DFT results

GGA-PBEsol predicts that orthorhombic Ca2Si (Pnma) has a unit cell volume (12 atoms) of 319.7 Å³.